First-principles data

At the r²SCAN+U level, Ni4ZnO5 (C2/m, #12) shows an electron density of states mass of 0.30 m_e, an effective density of conduction states at 300 K of 4.2e+18 per cm³, a distance to the next conduction band of its spin of 0.54 eV, a hole mass of 1.8 m_e, a hole density of states mass of 4.9 m_e and an effective density of valence states at 300 K of 2.7e+20 per cm³.
According to r²SCAN+U, TiFeF6 (P-1, #2) has an electron density of states mass of 22 m_e, an effective density of conduction states at 300 K of 2.6e+21 per cm³, a distance to the next conduction band of its spin of 0.00 eV, a hole mass of 25 m_e, a hole density of states mass of 21 m_e and an effective density of valence states at 300 K of 2.4e+21 per cm³.
According to r²SCAN+rVV10, LiTlZnBr4 (P21/m) has an electron density of states mass of 1.4 m_e, an effective density of conduction states at 300 K of 4.1e+19 per cm³, a distance to the next conduction band of 0.26 eV, a hole mass of 2.0 m_e, a hole density of states mass of 4.4 m_e and an effective density of valence states at 300 K of 2.3e+20 per cm³.
At the r2SCAN level, OsNd2O5 (I4/m, #87) shows an electron density of states mass of 4.8 m_e, an effective density of conduction states at 300 K of 2.6e+20 per cm³, a distance to the next conduction band of its spin of 0.39 eV, a hole mass of 5.3 m_e, a hole density of states mass of 7.2 m_e and an effective density of valence states at 300 K of 4.9e+20 per cm³.
According to r²SCAN+rVV10, InSr2NaBr6 (R3, #146) has an electron density of states mass of 0.96 m_e, an effective density of conduction states at 300 K of 2.4e+19 per cm³, a distance to the next conduction band of 1.04 eV, a hole mass of 5.0 m_e, a hole density of states mass of 7.0 m_e and an effective density of valence states at 300 K of 4.6e+20 per cm³.
According to r2SCAN, NaEuAsS4 (Ama2) has an electron density of states mass of 1.4 m_e, an effective density of conduction states at 300 K of 4.1e+19 per cm³, a distance to the next conduction band of its spin of 0.30 eV, a hole density of states mass of 20 m_e, an effective density of valence states at 300 K of 2.3e+21 per cm³ and a distance to the next valence band of its spin of 0.00 eV.
At the r²SCAN+rVV10 level, C2H3CuO2 (P2_1/m, #11) shows an electron density of states mass of 1.2 m_e, an effective density of conduction states at 300 K of 3.2e+19 per cm³, a distance to the next conduction band of 0.69 eV, a hole mass of 4.8 m_e, a hole density of states mass of 16 m_e and an effective density of valence states at 300 K of 1.6e+21 per cm³.
According to r²SCAN+rVV10, CmH2At (R-3m) has an electron density of states mass of 5.4 m_e, an effective density of conduction states at 300 K of 3.2e+20 per cm³, a distance to the next conduction band of its spin of 0.05 eV, a hole mass of 0.91 m_e, a hole density of states mass of 3.0 m_e and an effective density of valence states at 300 K of 1.3e+20 per cm³.
At the r²SCAN+U level, PuMn2Sr3O9 (C2/m, #12) shows an electron density of states mass of 3.5 m_e, an effective density of conduction states at 300 K of 1.6e+20 per cm³, a distance to the next conduction band of its spin of 0.11 eV, a hole mass of 4.5 m_e, a hole density of states mass of 8.5 m_e and an effective density of valence states at 300 K of 6.2e+20 per cm³.
At the r2SCAN level, Sr2Sc2B4O11 (P-1, #2) shows an electron density of states mass of 11 m_e, an effective density of conduction states at 300 K of 9.1e+20 per cm³, a distance to the next conduction band of 0.07 eV, a hole mass of 4.6 m_e, a hole density of states mass of 4.9 m_e and an effective density of valence states at 300 K of 2.7e+20 per cm³.
At the r²SCAN+rVV10 level, Hf2MnK2Te6 (C2/m, #12) shows an electron density of states mass of 2.4 m_e, an effective density of conduction states at 300 K of 9.1e+19 per cm³, a distance to the next conduction band of its spin of 0.04 eV, a hole mass of 0.78 m_e, a hole density of states mass of 1.9 m_e and an effective density of valence states at 300 K of 6.8e+19 per cm³.
According to r²SCAN+rVV10, CsSH (cesium hydrosulfide) (I4/m, #87) has an electron density of states mass of 0.70 m_e, an effective density of conduction states at 300 K of 1.5e+19 per cm³, a distance to the next conduction band of 0.17 eV, a hole mass of 1.5 m_e, a hole density of states mass of 1.8 m_e and an effective density of valence states at 300 K of 5.9e+19 per cm³.
At the r²SCAN+rVV10 level, DyLaRb2S4 (P2/m, #10) shows an electron density of states mass of 0.97 m_e, an effective density of conduction states at 300 K of 2.4e+19 per cm³, a distance to the next conduction band of 0.05 eV, a hole mass of 1.1 m_e, a hole density of states mass of 1.6 m_e and an effective density of valence states at 300 K of 5.2e+19 per cm³.
According to r2SCAN, BeZnS2 (P-4m2, #115) has an electron density of states mass of 0.80 m_e, an effective density of conduction states at 300 K of 1.8e+19 per cm³, a distance to the next conduction band of 0.00 eV, a hole mass of 0.66 m_e, a hole density of states mass of 1.4 m_e and an effective density of valence states at 300 K of 4.3e+19 per cm³.
According to r²SCAN+rVV10, GaCsAsH (P3m1, #156) has an electron density of states mass of 0.15 m_e, an effective density of conduction states at 300 K of 1.5e+18 per cm³, a distance to the next conduction band of 1.64 eV, a hole mass of 0.62 m_e, a hole density of states mass of 2.3 m_e and an effective density of valence states at 300 K of 8.7e+19 per cm³.
At the r²SCAN+U level, Cr4Ba3Na2F20 (P2_1/c, #14) shows an electron density of states mass of 16 m_e, an effective density of conduction states at 300 K of 1.6e+21 per cm³, a distance to the next conduction band of its spin of 0.00 eV, a distance to the conduction bottom of the other spin of 0.95 eV, a hole density of states mass of 17 m_e and an effective density of valence states at 300 K of 1.7e+21 per cm³.
At the r2SCAN level, YKGe2O6 (C2/c, #15) shows an electron density of states mass of 0.48 m_e, an effective density of conduction states at 300 K of 8.4e+18 per cm³, a distance to the next conduction band of 1.50 eV, a hole mass of 6.0 m_e, a hole density of states mass of 6.7 m_e and an effective density of valence states at 300 K of 4.3e+20 per cm³.
At the r²SCAN+U level, NiCaH3BP2O10 (C2/c, #15) shows an electron density of states mass of 28 m_e, an effective density of conduction states at 300 K of 3.6e+21 per cm³, a distance to the next conduction band of its spin of 0.01 eV, a hole mass of 14 m_e, a hole density of states mass of 13 m_e and an effective density of valence states at 300 K of 1.2e+21 per cm³.
At the r2SCAN level, V5Cs3O14 (P31m, #157) shows an electron density of states mass of 6.7 m_e, an effective density of conduction states at 300 K of 4.4e+20 per cm³, a distance to the next conduction band of 0.00 eV, a hole mass of 3.6 m_e, a hole density of states mass of 11 m_e and an effective density of valence states at 300 K of 9.3e+20 per cm³.
At the r²SCAN+U level, TaFeLi4O6 (C2, #5) shows an electron density of states mass of 20 m_e, an effective density of conduction states at 300 K of 2.2e+21 per cm³, a distance to the next conduction band of its spin of 0.01 eV, a hole mass of 4.6 m_e, a hole density of states mass of 6.5 m_e and an effective density of valence states at 300 K of 4.1e+20 per cm³.
According to r²SCAN+rVV10, La2BaTe4 (Pnma, #62) has an electron density of states mass of 0.56 m_e, an effective density of conduction states at 300 K of 1e+19 per cm³, a distance to the next conduction band of 0.21 eV, a hole mass of 0.69 m_e, a hole density of states mass of 0.73 m_e and an effective density of valence states at 300 K of 1.6e+19 per cm³.
At the r2SCAN level, La3BiO4Cl4 (Amm2) shows an electron density of states mass of 3.0 m_e, an effective density of conduction states at 300 K of 1.3e+20 per cm³, a distance to the next conduction band of 0.18 eV, a hole mass of 2.1 m_e, a hole density of states mass of 1.8 m_e and an effective density of valence states at 300 K of 6.3e+19 per cm³.
At the r²SCAN+rVV10 level, CeLaCs2Se4 (P-3m1, #164) shows an electron density of states mass of 5.5 m_e, an effective density of conduction states at 300 K of 3.2e+20 per cm³, a distance to the next conduction band of its spin of 0.00 eV, a hole density of states mass of 16 m_e, an effective density of valence states at 300 K of 1.7e+21 per cm³ and a distance to the next valence band of its spin of 1.54 eV.
According to r2SCAN, V9S8 (P1, #1) has an electron density of states mass of 7.9 m_e, an effective density of conduction states at 300 K of 5.5e+20 per cm³, a distance to the next conduction band of its spin of 0.01 eV, a hole mass of 2.7 m_e, a hole density of states mass of 3.8 m_e and an effective density of valence states at 300 K of 1.8e+20 per cm³.
According to r²SCAN+U, Cr2YTbO8 (F222, #22) has an electron density of states mass of 5.9 m_e, an effective density of conduction states at 300 K of 3.6e+20 per cm³, a distance to the next conduction band of its spin of 0.23 eV, a distance to the conduction bottom of the other spin of 0.65 eV, a hole mass of 5.8 m_e and a hole density of states mass of 7.5 m_e.
According to r2SCAN, LaGaO3 (I4/mcm) has an electron density of states mass of 0.67 m_e, an effective density of conduction states at 300 K of 1.4e+19 per cm³, a distance to the next conduction band of 0.24 eV, a hole mass of 1.4 m_e, a hole density of states mass of 1.4 m_e and an effective density of valence states at 300 K of 4e+19 per cm³.
At the r²SCAN+U level, V2TiLi2O6 (P-1, #2) shows an electron density of states mass of 2.8 m_e, an effective density of conduction states at 300 K of 1.1e+20 per cm³, a distance to the next conduction band of its spin of 0.17 eV, a hole mass of 6.3 m_e, a hole density of states mass of 8.3 m_e and an effective density of valence states at 300 K of 6e+20 per cm³.
According to r²SCAN+rVV10, HgGdFrS3 (Cmcm, #63) has an electron density of states mass of 0.34 m_e, an effective density of conduction states at 300 K of 5e+18 per cm³, a distance to the next conduction band of its spin of 0.53 eV, a hole mass of 1.4 m_e, a hole density of states mass of 2.0 m_e and an effective density of valence states at 300 K of 6.9e+19 per cm³.
According to r²SCAN+rVV10, C8H7BrO (Cc, #9) has an electron density of states mass of 16 m_e, an effective density of conduction states at 300 K of 1.6e+21 per cm³, a distance to the next conduction band of 0.00 eV, a hole mass of 31 m_e, a hole density of states mass of 18 m_e and an effective density of valence states at 300 K of 1.9e+21 per cm³.
According to r2SCAN, NpGaBa2O6 (Fm-3m, #225) has an electron density of states mass of 2.2 m_e, an effective density of conduction states at 300 K of 8.3e+19 per cm³, a distance to the next conduction band of its spin of 0.24 eV, a distance to the conduction bottom of the other spin of 0.77 eV, a hole mass of 3.3 m_e and a hole density of states mass of 1.9 m_e.
According to r²SCAN+rVV10, HeAs2O3 (Fd-3m, #227) has an electron density of states mass of 1.9 m_e, an effective density of conduction states at 300 K of 6.5e+19 per cm³, a distance to the next conduction band of 0.00 eV, a hole mass of 8.5 m_e, a hole density of states mass of 18 m_e and an effective density of valence states at 300 K of 1.9e+21 per cm³.
According to r2SCAN, Ga2BaSi2O8 (C2/c, #15) has an electron density of states mass of 0.47 m_e, an effective density of conduction states at 300 K of 8e+18 per cm³, a distance to the next conduction band of 1.43 eV, a hole mass of 40 m_e, a hole density of states mass of 15 m_e and an effective density of valence states at 300 K of 1.5e+21 per cm³.